rutile SnO2 (P42/mnm) | PBEsol on HSE06 bands + SOC | μ_n (directional avg., T = 300 K): 347.0 cm²/(V s) | ab-plane electron mobility μ_e at T = 300 K: 297.1 cm²/(V s) | 300 K electron mobility along the crystallographic c-axis: 446.9 cm²/(V s) [experimental value: electron mobility = 260 cm²/(V s) (approximate), electron mobility = 250 cm²/(V s) (rutile)]